First-principles data

Q: What does r²SCAN give for monoclinic Lu₂O₇Si₂ in P2₁/c, No. 14 (evaluated at temperature T = 600 K)?
A: The κL,a is 3.4 W/(m K), the lattice thermal conductivity along the b axis is 3.1 W/(m K) and the lattice thermal conductivity along [001] is 3.5 W/(m K).

Task: estimate the r2SCAN+rVV10 result for MgAsS3 in C2/m (at 600 K).
Answer: κL,a 4.5 W/(m K), lattice thermal conductivity along the b axis 4.2 W/(m K) and lattice thermal conductivity along [001] 1.4 W/(m K)